Calculated properties

With PBEsol, quasi-harmonic to first order, at constant pressure, we obtain for Ta2CrB2 (space group No. 127) a heat capacity at constant pressure at 300 K by PBEsol of 97.0 J/(mol K).

With a learned potential, quasi-harmonic to first order, at constant pressure, on a structure that the potential relaxed and DFT didn't, we obtain for DyRhBi (space group No. 216) a heat capacity at constant pressure at 300 K by a learned potential of 74.7 J/(mol K).

With a learned potential, harmonic, at constant volume, on a structure that the potential relaxed and DFT didn't, we obtain for NaTlO (space group No. 160) a harmonic heat capacity at 298 K by a learned potential of 68.4 J/(mol K).

Calculations on PtCu3 (space group Pm-3m) with DFT-PBEsol yield a mean linear thermal expansion coefficient at 300 K of 11.29 10⁻⁶/K, a mean Grüneisen parameter at 300 K of 2.083, a heat capacity at constant pressure at 300 K of 97.64 J/(mol K) and an entropy at 298.15 K of 135.20 J/(mol K).

With PET-OMAD-S (machine-learned potential), we obtain for Be (beryllium) (space group No. 194) an entropy at 298.15 K of 8.966 J/(mol K). Experimentally, it has a standard entropy of 9.44 J/(mol K) (298 K).

With PET-OMAD-S (machine-learned potential), we obtain for In2AlP3 (space group Imm2) a lowest optical phonon at the zone centre (negative if imaginary) of 64.99 cm⁻¹, a mean linear thermal expansion coefficient at 300 K of 4.129 10⁻⁶/K, a mean Grüneisen parameter at 300 K of 0.563, a heat capacity at constant pressure at 300 K of 132.48 J/(mol K) and an entropy at 298.15 K of 174.06 J/(mol K).

With r²SCAN, harmonic, at constant volume, we obtain for MgCuAs (space group No. 129) a harmonic heat capacity at 298 K by r2SCAN of 70.8 J/(mol K).

Calculations on Heusler VFe2Al with DFT-PBEsol yield a lowest optical phonon at the zone centre (negative if imaginary) of 236.7 cm⁻¹, a mean linear thermal expansion coefficient at 300 K of 7.433 10⁻⁶/K, a mean Grüneisen parameter at 300 K of 1.679, a heat capacity at constant pressure at 300 K of 86.92 J/(mol K) and an entropy at 298.15 K of 82.72 J/(mol K).

Calculations on cubic rhenium(VI) oxide (ReO3) (space group No. 221) (at: M) with r²SCAN, harmonic, at constant volume yield a harmonic heat capacity at 298 K by r2SCAN of 70.8 J/(mol K). In experiments on ReO3 (Pm-3m), the heat capacity is 74.4 J/(mol K) (298 K).

With r²SCAN+rVV10, harmonic, we obtain for LiBaSb (space group P63/mmc) (element: Ba) a ratio of the lowest phonon gap's upper edge to its lower (1 if there is no gap) by r2SCAN of 1.7, a zero-point energy by r2SCAN of 28.4 meV per atom, a vibrational entropy at 298 K by r2SCAN of 118.2 J/(mol K), a mean frequency of Ba's vibrations by r2SCAN of 76 cm⁻¹, a mean force constant of Ba by r2SCAN of 54 N/m and a root-mean-square displacement of Ba along one axis at 0 K by r2SCAN of 0.0423 Å.

Calculations on rhombohedral BiFeO3 (space group R3c) with PBEsol, harmonic yield a ratio of the lowest phonon gap's upper edge to its lower (1 if there is no gap) by PBEsol of 1.31, a zero-point energy by PBEsol of 51.8 meV per atom, a vibrational entropy at 298 K by PBEsol of 123.5 J/(mol K) and a harmonic heat capacity at 298 K by PBEsol of 105.0 J/(mol K).

Calculations on BaAlSiH (space group No. 156) with PET-OMAD-S (machine-learned potential) yield a mean linear thermal expansion coefficient at 300 K of 13.21 10⁻⁶/K, a mean Grüneisen parameter at 300 K of 1.214, a heat capacity at constant pressure at 300 K of 75.08 J/(mol K) and an entropy at 298.15 K of 98.24 J/(mol K).